Calculated properties

Calculations on tin monoxide (SnO) (P2_12_12_1, no. 19) with r2SCAN yield an effective mass of electrons along the crystallographic b axis of 0.19 m_0, an electron effective mass along the a axis of 0.75 m_0 and an electron mass parallel to the c-axis of 0.90 m_0. With PBEsol, we obtain for MnPdIrFe (I-4m2, no. 119) an electronic density of states near the Fermi level (within about 0.2 eV) of 0.696 states/eV per atom, a ⟨vF⟩ of 3.233 10⁵ m/s and a maximum site-projected spin moment of 3.110 Bohr magnetons. With SevenNet-0 (machine-learned potential), we obtain for Nb3W3Mo3Mn2Fe (Imm2) a bulk elastic modulus of 223 GPa. Calculations on Nb3ThO9 (P2_1/m, no. 11) with r2SCAN yield a net μ_spin (SOC) of 1.00 μB per formula unit. With r2SCAN, we obtain for Au2PtIrLa4(111) (P2/m, no. 10) (outermost layer Au2PtIrLa4, subsurface Au2PtIrLa4) a mean of the two principal surface stresses (tension positive) of 0.7 N/m. With r2SCAN, we obtain for NaGe2N3 (Cmc21) a bulk elastic modulus of 152 GPa. With HSE06, we obtain for Li2C5O5·2H2O (C2/c, no. 15) a calculated band gap Eg of 2.43 eV. Calculations on Zn2AgSc3 (P4/mmm, no. 123) with r2SCAN yield a hyperbolic window width of 0.00 eV and an average interband ε₂ between 800 and 2500 nm of 22. With r²SCAN with HSE06 band edges, we obtain for a Bi-on-Sr antisite (Bi(Sr)) in Bi2SrO6 (P-31m, no. 162) (in equilibrium with the phases into which the crystal would decompose) a formation energy at the VBM for charge state +1 of -1.84 eV and a formation energy at the VBM for charge state 0 of 0.88 eV. With r2SCAN, we obtain for Cu2(CH4N2S)(CN)2 (P2_1, no. 4) an n-type DOS effective mass of 0.90 m_0, an effective density of states in the conduction band at room temperature of 2.1e+19 per cm³, a CB1–CB2 separation of 0.35 eV, an effective mass (holes) of 5.8 m_0, a hole DOS effective mass of 7.6 m_0 and an effective DOS Nv (T = 300 K) of 5.3e+20 per cm³. With r2SCAN, we obtain for Ba4SrSn5O15 (R-3m) a Sr-site Vzz of -1.12 ×10²¹ V/m², a quadrupole asymmetry parameter for strontium of 0.00, an absolute value of the nuclear quadrupole coupling constant of strontium of 8.25 MHz and a frequency of the uppermost Sr NQR line of 1.38 MHz. Calculations on PbZr3O8 (P-43m, no. 215) with HSE06 yield a calculated band gap Eg of 3.91 eV. Calculations on Ni2Rh4WTa (Amm2, no. 38) (3 + 3 superlattice) with r2SCAN yield a formation energy per atom of -0.36 eV per atom. Calculations on BeHg3Te4 (P-43m, no. 215) with r²SCAN+rVV10 yield an average volume per atom of 31.2 Å^3/atom. Calculations on (S8)3(PBr3) (R3m) with r²SCAN+rVV10 yield an average Bader volume of P of 19.5 Å3, an average Bader volume of S of 25.2 Å3 and an average Bader volume of Br of 37.3 Å3. Calculations on Y3FeGa3Sn2 (P-62m) with r²SCAN with spin–orbit coupling yield an orbital magnetic moment of iron with spins along c of 0.056 Bohr magnetons and an Y orbital moment for magnetization along the b axis of -0.001 Bohr magnetons.